First-principles data

* tetragonal Nb₄HTe₂ (space group P4̄m2, no. 115): r²SCAN+rVV10 net moment 0.0 μB/atom
* tetragonal Cs₃Hg₂F₇ (space group I4/mmm, no. 139): r²SCAN+rVV10 net moment 0.0 μB/atom
* tetragonal ZnInGa₃ (space group I4mm, no. 107): DFT (r2SCAN) net moment 0.0 μB/atom
* Li2InSb (space group Fm-3m): r²SCAN+rVV10 net moment 0.0 μB/atom
* In2HfI6 (space group P21/c): r²SCAN+rVV10 net moment 0.0 μB/atom
* monoclinic Bi₂Sc₂Hf₃S₁₂ (space group C2/m, no. 12): r²SCAN+rVV10 net moment 0.0 μB/atom
* hexagonal BeTaN₂ (space group P6₃mc, no. 186): DFT (r2SCAN) net moment 0.2 μB/atom
* tetragonal BaMg₂SnBi (space group P4/nmm, no. 129): r²SCAN+rVV10 net moment 0.0 μB/atom
* Sr2AuAs (space group Fm-3m): hybrid DFT (HSE06) net moment 0.0 μB/atom
* BaSn3 (space group P63/mmc): DFT-PBEsol net moment 0.0 μB/atom
* KGeIF2 (space group P21/m): DFT (r2SCAN) net moment 0.0 μB/atom
* tetragonal K₃GeF₇ (space group P4/mbm, no. 127): DFT (r2SCAN) net moment 0.0 μB/atom
* hexagonal CuCN (space group P6₃mc, no. 186): DFT (r2SCAN) net moment 0.0 μB/atom
* cubic Pd₄Cu₃In (space group Im3̄m, no. 229): DFT (r2SCAN) net moment 0.0 μB/atom
* rhombohedral SrPbSnI₆ (space group R3m, no. 160): rev-vdW-DF2 net moment 0.0 μB/atom
* K2NaAgF6 (space group Fm-3m): DFT (r2SCAN) net moment 0.0 μB/atom
* Rb2K2O(O2) (space group Pmmm): r²SCAN+rVV10 net moment 0.0 μB/atom
* tetragonal Sn₂Nb₂O₇ (space group I4₁, no. 80): DFT (r2SCAN) net moment 0.0 μB/atom
* LiCrTiS4 (space group P2/m): r²SCAN+rVV10 net moment 0.0 μB/atom
* monoclinic Al₂(CN₂)₃ (space group C2/m, no. 12): r²SCAN+rVV10 net moment 0.0 μB/atom
* trigonal CdTc₂O₆S₂ (space group P3̄m1, no. 164): DFT (r2SCAN) net moment 0.0 μB/atom
* CdP8Te (space group Pc): r²SCAN+rVV10 net moment 0.0 μB/atom
* orthorhombic KMgRhF₆ (space group Pnma, no. 62): rev-vdW-DF2 net moment 0.0 μB/atom
* cubic Tl₃FeF₆ (space group Fm3̄m, no. 225): r²SCAN+U net moment 0.0 μB/atom
* BiPO4 (space group P21/m): r²SCAN+D4 net moment 0.0 μB/atom
* Zr3V2As3 (space group P4/nmm): r²SCAN+rVV10 net moment 0.0 μB/atom
* hexagonal RbMnCl₃ (space group P6₃/mmc, no. 194): r²SCAN+U net moment 0.0 μB/atom
* tetragonal Ce₂Os (space group I4/mmm, no. 139): DFT-PBE net moment 0.0 μB/atom
* rhombohedral Tl₂Lu₃AsTe₄ (space group R3̄m, no. 166): r²SCAN+rVV10 net moment 0.0 μB/atom
* tetragonal MgOsH₈ (space group I4̄2m, no. 121): DFT (r2SCAN) net moment 0.0 μB/atom
* PbS (space group Pm-3m): DFT (r2SCAN) net moment 0.0 μB/atom
* Sr2FeSbO6 (space group Cmmm): r²SCAN+U net moment 0.0 μB/atom